## C22H19CuN3O5S (space group P1)
HSE06 hybrid DFT results
maximum absolute local magnetic moment on Cu (atomic-sphere integration): 0.71 Bohr magnetons

## lanthanum manganese aluminum oxide (La$_2$MnAlO$_6$) (space group No. 123)
HSE06 hybrid DFT results
maximum absolute local magnetic moment on Mn (atomic-sphere integration): 3.38 Bohr magnetons

## LaAg2O4 (space group C2/c)
HSE06 hybrid DFT results
maximum absolute local magnetic moment on Ag (atomic-sphere integration): 0.46 Bohr magnetons
maximum absolute local magnetic moment on O (atomic-sphere integration): 0.13 Bohr magnetons

## cesium potassium iron chloride (CsKFeCl$_4$) (space group No. 4)
HSE06 hybrid DFT results
maximum absolute local magnetic moment on Fe (atomic-sphere integration): 3.46 Bohr magnetons

## sodium nickel manganese oxide (Na$_2$NiMn$_2$O$_6$) (space group No. 12)
HSE06 hybrid DFT results
maximum absolute local magnetic moment on Mn (atomic-sphere integration): 2.69 Bohr magnetons
maximum absolute local magnetic moment on Ni (atomic-sphere integration): 1.66 Bohr magnetons

## calcium manganese oxide (CaMnO$_3$) (space group No. 63)
HSE06 hybrid DFT results
maximum absolute local magnetic moment on Mn (atomic-sphere integration): 2.66 Bohr magnetons
experiment: CaMnO3 (orthorhombic perovskite, Pnma): ordered moment 2.75 μB (for Mn)

## ScCoAsH (space group No. 129)
HSE06 hybrid DFT results
maximum absolute local magnetic moment on Co (atomic-sphere integration): 1.11 Bohr magnetons